Calculated properties

At the r²SCAN level, Al3RhZr3 [Cmcm] shows a N(E_F) of 0.69 per eV per atom.

According to r²SCAN, Mg2YGeN [P4/mmm] has a N(E_F) of 0.033 per eV per atom.

At the r²SCAN level, SnGaRh2Sr [P4/nmm] shows a N(E_F) of 0.45 per eV per atom.

At the r²SCAN level, V2AlBaO8 [P-3m1] shows a N(E_F) of 0.41 per eV per atom.